Be3Si3B2N8 (Pc, No. 7)
functional: HSE06
unit-cell volume: 243.5 Å³
number of formula units Z: 2

GaPdO2 (P6_3/mmc, No. 194)
functional: optPBE-vdW
unit-cell volume: 94.51 Å³
number of atoms in the cell: 8

SnPt3Cs2Te6 (R-3m, No. 166)
functional: r2SCAN+rVV10
unit-cell volume (hexagonal axes, Z = 3): 1193 Å³

Y4Sb2S3 (P-3m1)
functional: r2SCAN+D3(BJ)
volume of the conventional unit cell (Z = 1): 245.1 Å³

Na2PO8F (P3, No. 143)
functional: PBEsol
volume of the conventional unit cell (Z = 1): 216.7 Å³

hexagonal close-packed nickel
functional: PBEsol
unit cell volume (2 atoms): 20.79 Å³

V3Ru2Fe2 (R-3m)
functional: r2SCAN+rVV10
remark: doubtful
unit cell volume (hexagonal axes): 269.0 Å³
number of formula units Z: 3
volume per atom: 12.81 Å³

Al2YLaO6 (Fm-3m, No. 225)
functional: MACE-MPA-0 (machine-learned potential)
volume of the conventional unit cell (40 atoms): 428.4 Å³
volume per atom: 10.71 Å³